## CaPtSi (P213)
r2SCAN results
formation energy: -1.07 eV per atom

## monoclinic Ca5P8 (C2/m)
DSH results
calculated band gap: 1.97 eV

## orthorhombic CrSmO3
HSE06 results
remark: 4f moments left out
sizes of the largest moments within atomic spheres (Cr): 2.41 μB

## trigonal Mg2YAs2 (P-3m1)
r2SCAN results
width of hyperbolic range: 0.87 eV
mean interband ε2 from 800 to 2500 nm: 4.1